According to CHGNet 0.3.0 (machine-learned potential), CdZn2S3 (I-4m2, tetragonal) has a volume of the conventional unit cell of 265.3 Å³ and a number of formula units Z of 2.

At the r²SCAN level, SmCu2O4 (C2/c, monoclinic) shows a volume of the conventional unit cell (28 atoms) of 316.7 Å³.

At the r²SCAN level, Be4GeSi3N8 (P1, triclinic) shows a volume of the conventional unit cell of 136.6 Å³ and a number of formula units Z of 1.

At the PET-OMat-S (machine-learned potential) level, Cs2VF4 (I4/mmm) shows a volume of the conventional unit cell of 283.3 Å³, a number of formula units Z of 2 and a volume per atom of 20.24 Å³.

According to GGA-PBE, ZrNi5 (P6/mmm, hexagonal) has a volume of the conventional unit cell of 77.22 Å³ and a number of formula units Z of 1.

According to r2SCAN+rVV10, half-Heusler LuNiSb (F-43m, cubic) has a volume of the conventional unit cell (Z = 4) of 238.1 Å³.

According to r2SCAN+rVV10, ScTiFe2Re2 (Imm2, orthorhombic) (remark: doubtful) has a volume of the conventional unit cell of 181.8 Å³, a number of formula units Z of 2 and a volume per atom of 15.15 Å³.

At the GGA-PBEsol level, cubic CsSnBr3 (Pm-3m) shows a volume of the conventional unit cell (5 atoms) of 190.4 Å³.

At the PET-MAD-S 1.6 (machine-learned potential) level, Rh3Al (P63/mmc, hexagonal) shows a volume of the conventional unit cell (Z = 2) of 109.0 Å³.

At the PET-OMAD-S (machine-learned potential) level, Cu3SbTe4 (I-42m, tetragonal) shows a volume of the conventional unit cell of 437.8 Å³ and a number of atoms in the cell of 16.

According to GGA-PBEsol, YSbO4 (P2/c, monoclinic) has a volume of the conventional unit cell of 149.5 Å³ and a number of formula units Z of 2.

According to r2SCAN+rVV10, Li2SrPb (Fm-3m, cubic) has a volume of the conventional unit cell (Z = 4) of 374.2 Å³ and a volume per atom of 23.39 Å³.

According to GGA-PBE, CsCuMgSe2 (I-4m2) has a volume of the conventional unit cell of 271.0 Å³ and a number of formula units Z of 2.

According to PET-OMat-S (machine-learned potential), Ca2Au2Pb (P4/mbm, tetragonal) (remark: doubtful: it relaxed to a cell whose proportions differ from the given one's by over 8%) has a volume of the conventional unit cell of 255.5 Å³ and a number of formula units Z of 2.

At the GGA-PBEsol level, Sc2GaAl2Sb5 (Cc, monoclinic) shows a volume of the conventional unit cell (40 atoms) of 1247 Å³.

At the DFT-LDA level, ZrSiO4 (I-4m2, tetragonal) shows a volume of the conventional unit cell (Z = 2) of 133.0 Å³.

According to r²SCAN, Ta4Nb4Ru (I4/mmm, tetragonal) has a volume of the conventional unit cell of 312.5 Å³ and a number of formula units Z of 2.

According to PET-OMAD-S (machine-learned potential), NaAgBaFeV2O8 (P3m1, trigonal) has a volume of the conventional unit cell (Z = 1) of 177.3 Å³ and a volume per atom of 12.67 Å³.

According to HSE06+D3, marcasite-type FeSe2 (Pnnm) has a volume of the conventional unit cell of 94.92 Å³ and a number of formula units Z of 2.

According to GGA-PBE, WReO6 (P4/mmm, tetragonal) has a volume of the conventional unit cell of 111.0 Å³ and a number of atoms in the cell of 8.

At the PET-MAD-S 1.6 (machine-learned potential) level, CaCu2Si2 (I4/mmm, tetragonal) shows a volume of the conventional unit cell of 160.1 Å³ and a number of formula units Z of 2.

At the SevenNet-0 (machine-learned potential) level, ZnCdO2 (P4/mmm, tetragonal) shows a volume of the conventional unit cell (4 atoms) of 48.43 Å³ and a volume per atom of 12.11 Å³.

According to r²SCAN, WSi (P213, cubic) has a volume of the conventional unit cell (8 atoms) of 115.0 Å³ and a volume per atom of 14.37 Å³.

According to r²SCAN, CaLa2Se4 (I-42d) has a volume of the conventional unit cell (Z = 4) of 744.0 Å³.

At the GGA-PBE level, B20 CoSi (P213, cubic) shows a volume of the conventional unit cell (Z = 4) of 86.89 Å³.

According to r2SCAN+rVV10, Sc10In3Te3 (P-62m) has a volume of the conventional unit cell (Z = 1) of 366.9 Å³ and a volume per atom of 22.93 Å³.

At the PET-OMAD-S+D3(BJ) (machine-learned potential) level, GeF4 (I-43m, cubic) shows a volume of the conventional unit cell of 157.9 Å³ and a number of formula units Z of 2.

According to r²SCAN, Ga3Al2PSb4 (R3m, rhombohedral) has a volume of the conventional unit cell (hexagonal axes) of 821.0 Å³ and a number of atoms in the cell of 30.

At the PBE+D3 level, PdCrO2 delafossite shows a volume of the conventional unit cell (hexagonal axes, Z = 3) of 132.5 Å³.

According to GGA-PBEsol, PbFCl-type BaFBr has a volume of the conventional unit cell of 146.5 Å³, a number of formula units Z of 2 and a volume per atom of 24.42 Å³.

According to r2SCAN+U+rVV10, C4H8MnN2O6 (C2/c, monoclinic) has a volume of the conventional unit cell of 816.5 Å³ and a number of formula units Z of 4.

At the GGA-PBE level, Ti3AlC (Pm-3m) shows a volume of the conventional unit cell of 72.95 Å³ and a number of atoms in the cell of 5.